Calculated properties

r²SCAN+rVV10 run on PtS2Cl2 (space group C2/m, no. 12) finished: bulk modulus = 40 GPa
DFT (r2SCAN) run on TaCoIr (space group P63/mmc, no. 194) finished: bulk modulus = 275 GPa
r²SCAN+rVV10 run on C6H4CoN4O2 (space group P212121, no. 19) finished: bulk modulus = 18 GPa
rVV10 run on VTi2Se4Te2 (space group C2/m, no. 12) finished: bulk modulus = 36 GPa
hybrid DFT (HSE06) run on TiVGaAl (space group Pmmm) finished: bulk modulus = 140 GPa
r²SCAN+U run on Mg2FeTa2O8 (space group C2/c, no. 15) finished: bulk modulus = 146 GPa
DFT (r2SCAN) run on La3NbO4Se2F2 (space group Pnma, no. 62) finished: bulk modulus = 103 GPa
DFT (r2SCAN) run on Nb8Ir (space group Fmmm, no. 69) finished: bulk modulus = 199 GPa
DFT (r2SCAN) run on Mn3Pt4Al (space group I4/mmm, no. 139) finished: bulk modulus = 185 GPa
r²SCAN+U run on rutile NiF2 (space group P42/mnm) finished: bulk modulus = 125 GPa; vs experiment: bulk modulus = 120.7 GPa (adiabatic)
DFT (r2SCAN) run on BaSrZn2Ge2 (space group P-3m1) finished: bulk modulus = 49 GPa
DFT (r2SCAN) run on Ni2RhCu (space group I4/mmm, no. 139) finished: bulk modulus = 211 GPa
DFT (r2SCAN) run on RhHf2N2 (space group I4/mmm, no. 139) finished: bulk modulus = 269 GPa
DFT (r2SCAN) run on spinel CuZr2S4 finished: bulk modulus = 95 GPa
DFT (r2SCAN) run on Zn4Se3S (space group P-43m, no. 215) finished: bulk modulus = 68 GPa
DFT (r2SCAN) run on V2CrGe (space group P42/mmc) finished: bulk modulus = 159 GPa